First-principles data

Compound  Symmetry  Method  Result
Zr5ZnBi3  P63/mcm  r²SCAN  states at Fermi level with spin-orbit coupling 0.46 per eV per atom
TaMnAl  R-3m  r²SCAN  states at Fermi level with spin-orbit coupling 0.55 per eV per atom; cohesive energy with spin-orbit coupling 5.03 eV/atom
Ti3TaNb4  Immm  r²SCAN  states at Fermi level with spin-orbit coupling 1.38 per eV per atom; cohesive energy with spin-orbit coupling 5.82 eV/atom
CaTiPt2Al  I-4m2  r²SCAN  states at Fermi level with spin-orbit coupling 0.73 per eV per atom; cohesive energy with spin-orbit coupling 5.13 eV/atom
Th2AlH4  I4/mcm  r²SCAN  states at Fermi level with spin-orbit coupling 0.21 per eV per atom
La4Ir2F  Fd-3m  r²SCAN  states at Fermi level with spin-orbit coupling 0.73 per eV per atom; cohesive energy with spin-orbit coupling 5.53 eV/atom
Cs2UAsSe6  P-3m1  r2SCAN+rVV10  states at Fermi level with spin-orbit coupling 0.33 per eV per atom
Ni3Au5  Cmmm  r²SCAN  states at Fermi level with spin-orbit coupling 0.70 per eV per atom
Cu14AuGa  Amm2  r²SCAN  states at Fermi level with spin-orbit coupling 0.30 per eV per atom
Ra2BiO4  I4/mmm  r²SCAN  states at Fermi level with spin-orbit coupling 0.11 per eV per atom
Mn2Au  I4/mmm  r²SCAN  states at Fermi level with spin-orbit coupling 0.25 per eV per atom
Zr5Sn3Si  P63/mcm  r²SCAN  states at Fermi level with spin-orbit coupling 0.52 per eV per atom
BaIrCuGa2  P4/mmm  r²SCAN  states at Fermi level with spin-orbit coupling 0.28 per eV per atom
Ba4SrAu3  Cc  r²SCAN  states at Fermi level with spin-orbit coupling 0.66 per eV per atom
BaPtSn2Si  I4mm  r²SCAN  states at Fermi level with spin-orbit coupling 0.29 per eV per atom
BaIrGa  P4/nmm  r2SCAN+rVV10  states at Fermi level with spin-orbit coupling 0.19 per eV per atom